Zn2GeP2Se (I-4m2), temperature: 300, mass of: P, mass: 79.0 / Boltzmann equation in PET-MAD, on a structure that the potential relaxed and DFT didn't, with P's mass set to 79 / off-diagonal share of the phonon thermal conductivity at room temperature (BTE, machine-learned force field, mass of one atomic species changed) 0.48 % / MLP-BTE ratio of four-phonon to total scattering for heat-conducting modes at room temperature, with the mass of one atomic species altered 9.8 % / phonon mean free path at 50% cumulative lattice thermal conductivity at room temperature (BTE, machine-learning potential, one element's mass changed) 165.6 nm / κ_L along a at room temperature (MLIP + BTE, one element's mass changed) 23.99 W/mK / lattice thermal conductivity along the b axis at room temperature from the Boltzmann transport equation using a machine-learning potential with the atomic mass of one element changed 23.99 W/mK / lattice thermal conductivity along the c axis at room temperature (BTE, machine-learning potential) with the atomic mass of one element changed 15.20 W/mK